TM predicts that the scandium titanium boride ScTiB4 (P6/mmm) (2 + 2 superlattice) has a volume of 9.1 Å³/atom.
r2SCAN+U predicts that the copper cobalt manganese oxide CuCoMnO4 (P4122) has an electron mass (in the ab plane) of 1.4 m_e and an electron mass (along c) of 0.88 m_e.
r²SCAN gives Bi2Ni9Se2S6 (Pmmm) an energy of formation of -0.37 eV/atom.
Meep, on r2SCAN gives CsCl-type CdO a wire-grid extinction ratio at 365 nm of 9.7 dB and a wire-grid transmittance at 365 nm of 76 %.
r2SCAN+rVV10 gives C_i in indium telluride In2Te (P-3m1) a binding energy of one added C atom of -3.05 eV, a volume that one added C atom takes up of 9.0 Å³ and a change of the cell's net moment with one C atom added of 0.00 μB.
r2SCAN+U+rVV10 gives the cesium lead manganese chloride Cs3PbMn2Cl9 (P-3m1) an energy above hull of 10 meV/atom, a density of 3.94 g/cm³ and a formation energy with spin-orbit coupling of -1.881 eV/atom.
r²SCAN predicts that the scandium vanadium boride ScV3B8 (P6/mmm) has a states at the Fermi level per eV per atom of its element (Sc 3d) of 0.22, a states at the Fermi level per eV per atom of its element (V 3d) of 0.90 and a states at the Fermi level per eV per atom of its element (B 2p) of 0.057.
Experiment gives Fe3(PO4)2·4H2O (P21/c) a refractive index of 1.675 (ludlamite, at 589 nm, single tabulated value) and a size of the birefringence of 0.04 (ludlamite, single crystal, at 589 nm). r2SCAN+U shifted to the HSE06 gap gives ludlamite Fe3(PO4)2·4H2O a refractive index at long wavelengths of 1.67, an electronic permittivity of 2.78, a refractive index at 589 nm of 1.68, a birefringence at long wavelengths of 0.028, a birefringence at 589 nm of 0.029 and a Abbe number of 57.
HSE06 gives LiC5H3O2N4·2H2O (P1) a calculated least direct gap of 4.46 eV and a calculated band gap with spin-orbit coupling of 4.29 eV.
HSE06+SOC predicts that conduction-band electrons in LiSr2NH2 (Pnma) has a Seebeck coefficient at 300 K (doping 1e+18 per cm³) of -636 μV/K, a Seebeck coefficient at 300 K (doping 1e+19 per cm³) of -438 μV/K, a Seebeck coefficient at 300 K (doping 1e+20 per cm³) of -243 μV/K and a Seebeck coefficient at 300 K (doping 1e+21 per cm³) of -83 μV/K.
r²SCAN gives the Y-Ni-Au compound Y4NiAu3 (Pmm2) a states at the Fermi level of 0.63 per eV per atom.
r2SCAN+rVV10 gives the (100) surface of Sr2Ca3Sb4 (P21/c) (ending in Sb over Sr) a surface energy of 0.73 J/m2.
r²SCAN gives Y3BiO6 (Cmc21) a mean Bader charge (Y) of 2.23 e, a mean Bader charge (Bi) of 1.77 e and a mean Bader charge (O) of -1.41 e.
GGA-PBEsol gives the thorium thallium indium fluoride ThTlInF6 (P-6) (+3% biaxial strain in the (0001) plane) a mean electronic relative permittivity of 3.446 and a long-wavelength refractive index (mean over directions) of 1.856.
PBEsol+SOC gives the iron cobalt germanide FeCo6Ge (P-6m2) a net moment of 1.28 μB/atom.
r²SCAN gives the lithium bismuth protactinium oxide Li2BiPaO6 (R-3) a r2SCAN gap without the coupling of 2.31 eV.
r²SCAN predicts that the Y-Zr-Ir compound YZr4Ir5 (P4/mmm) has a reflectance (450 nm) of 39 %, a reflectance (550 nm) of 40 %, a reflectance (633 nm) of 49 % and a reflectance (650 nm) of 50 %.
r2SCAN+SOC predicts that holes in As2S5 (Fdd2) has a Seebeck coefficient at 900 K (doping 1e+18 per cm³) of 756 μV/K, a Seebeck coefficient at 900 K (doping 1e+19 per cm³) of 557 μV/K, a Seebeck coefficient at 900 K (doping 1e+20 per cm³) of 359 μV/K and a Seebeck coefficient at 900 K (doping 1e+21 per cm³) of 166 μV/K.
GGA-PBEsol gives a (110)-oriented GaAlNAs surface (Pmn21) (12.6 Å film) a surface ionization energy of 5.41 eV.
r²SCAN gives the Ba-Mg-Ga compound Ba5Mg4Ga4 (I4/m) a states at the Fermi level per eV per atom of its element (Ba 5d) of 0.76, a states at the Fermi level per eV per atom of its element (Ga 4s) of 0.020 and a states at the Fermi level per eV per atom of its element (Ga 4p) of 1.14.
r²SCAN predicts that the Sr-Pd-Pt compound Sr2PdPt (P4/mmm) has an electrons per atom (filled shells, Pd 4d) of 9.7, a band centre from the Fermi level (filled shells, Pd 4d) of -2.21 eV, an electrons per atom (filled shells, Pt 5d) of 9.5 and a band centre from the Fermi level (filled shells, Pt 5d) of -2.32 eV.
r2SCAN+rVV10 predicts that the Na-Sr-Yb-Bi compound Na3Sr2YbBi3 (Amm2) has a colour CIELAB (L*) of 70, a colour CIELAB (a*) of -2, a colour CIELAB (b*) of -4 and a colour CIELAB (C*) of 5.
LDA predicts that SnSiGe2 (Pmm2) has a volume of 24.2 Å³/atom.
r2SCAN+rVV10 with HSE06 band edges predicts that monolayer ZrNCl contacted by VSe2 (remark: this method failed a lab check: a barrier's change between two contacts, against spectra) has an electron barrier of 0.624 eV and a hole barrier of 2.26 eV.